Computed values

Boltzmann equation in r2SCAN+U predicts that MgVO2 in P4mm (temperature: 300) (remark: without scattering by spins) has a κ_l,avg (300 K, phonon BTE, r2SCAN+U) of 27.81 W/m·K.
r2SCAN meta-GGA gives MnAl5 in Pmma a DOS at the Fermi level of 0.37 per eV per atom.
r2SCAN meta-GGA predicts that cubic CdNaRb₂F₆ in Fm3̄m has a distance between the nearest cadmium and fluorine atoms of 2.12 Å, a distance between the nearest sodium and fluorine atoms of 2.22 Å and a distance between the nearest rubidium and fluorine atoms of 3.08 Å.
r2SCAN with HSE06 band edges gives substitutional F on the O site in tetragonal TaRhSr₂O₆ in I4/m (site multiplicity 8, Wyckoff letter h, frac. coords 0.22 0.29 0) (remark: further charges may be stable) a ZPL for capture of a valence-band hole (initial charge state 0) of 2.25 eV, a reorganization energy for hole capture by the q = 0 defect of 0.79 eV, an avg. phonon energy (h⁺ capture at q = 0) of 71 meV, a HR factor S, lower limit (h⁺ capture, charge state 0) of 11.2, a classical barrier for nonradiative hole capture in charge state 0 of 0.68 eV and a PL peak position for radiative hole capture by the 0 charge state of 1.46 eV.